formula	symmetry	method	total magnetic moment per atom [μB/atom]
Ni3CuPt2	C2/m	DFT-r2SCAN	0.5
Ta2H3	Fdd2, No. 43	DFT-r2SCAN	0.0
ilmenite-type MnGeO3	R-3, No. 148	r2SCAN+U+rVV10	0.0
Y2RuFeZn	Imm2, No. 44	HSEsol	0.5